Formula  Space group  Method  Result
La6Co2Ni  P-31m  r2SCAN+rVV10  shear modulus G 7.3 GPa; modulus of elasticity 19.7 GPa; Poisson coefficient 0.35; ρ 6.07 g/cm3; K 20.6 GPa; A^U 2.5
cerium tritelluride  Cmcm  optB88-vdW  longitudinal sound speed c_l 3.14 km s⁻¹; shear sound velocity 1.76 km s⁻¹; θ_Debye 173 K
AlGaO3  Pna21  r²SCAN  11 component of the elastic stiffness tensor in Voigt notation 355 GPa; 12 component of the elastic stiffness tensor in Voigt notation 165 GPa; 13 component of the elastic stiffness tensor in Voigt notation 135 GPa; 22 component of the elastic stiffness tensor in Voigt notation 328 GPa; 23 component of the elastic stiffness tensor in Voigt notation 138 GPa; 33 component of the elastic stiffness tensor in Voigt notation 336 GPa
Cr2N6Pu3  I4/mmm  r²SCAN  Cr–N nearest-neighbor distance 1.84 Å; Pu–N nearest-neighbor distance 2.22 Å